DFT results

Pnma LaRhO3(100) on Fm-3m K2Se(110)
functional: r2SCAN+rVV10
interfacial work of separation: 1.03 J m-2
closest atomic contact across the interface: 2.53 angstrom
interface dipole (ID): 1.63 eV

In-Au-Zn compound In₃Au₄Zn in P4/mmm, No. 123, on the lattice of Mg3Au4Zn
functional: PBEsol+D3(BJ)
density of states N(E) averaged over approximately EF ± 0.2 eV: 0.318 states/eV per atom

AgGeLa₃S₇ in P6₃, No. 173, at 600 K
functional: DFT-r2SCAN
wavenumber below which vibrational modes carry 50% of the heat current: 43 cm⁻¹
wavenumber below which vibrational modes carry 90% of the heat current: 87 cm⁻¹

ZrTiCoPd in P4mm
functional: DFT-r2SCAN
hyperbolic window width: 0.00 eV
average interband dielectric loss factor ε″ over the 800–2500 nm band: 43

B19 CuNiTi₂ in Pmm2, No. 25
functional: DFT-r2SCAN
worst-axis ρ0λ: 49.3 ×10⁻¹⁶ Ω m²

CuPN2 in I-42d, (101) surface, ending in half a plane of Cu over N, from the bulk band edges
functional: DFT-r2SCAN
VBM depth below vacuum: 5.71 eV

calcium bismuth selenide Ca₂Bi₂Se₅ in P3̄m1, No. 164
functional: GW (G₀W₀@r2SCAN)
theoretical VBM–CBM gap: 1.62 eV

copper antimonide Cu₃Sb₂ in P3, No. 143, no spin
functional: r2SCAN+rVV10
formation energy: 0.07 eV per atom

rubidium chromium chloride RbCrCl₃ in C2/c, No. 15
functional: r2SCAN+U+rVV10
modulus of rigidity: 8.2 GPa
E: 21.6 GPa
Poisson ratio (ν): 0.32
density: 3.12 g/cm3
hydrostatic bulk modulus: 19.6 GPa
universal anisotropy index A^U: 2.9

barium calcium hafnium oxide BaCaHf₂O₆ in R3, No. 146
functional: DFT-HSE06
theoretical minimum direct band gap: 5.92 eV
density: 7.55 g/cm3
energy relative to competing phases: 42 meV atom⁻¹

C10H12BN3O2 in Pc
functional: DFT-HSE06
theoretical minimum direct band gap: 3.97 eV
theoretical band gap including spin-orbit coupling: 3.97 eV

cesium gold telluride CsAuTe in Pmma, No. 51
functional: r2SCAN + spin-orbit coupling
intrinsic S at T = 900 K (DOS scattering model): -694 uV/K